DFT results

crystal	space group	theory	avg. NN distance (Te) [Å]
Na₂Au₂Ba₂TeSe₃	P1, no. 1	r2SCAN	2.579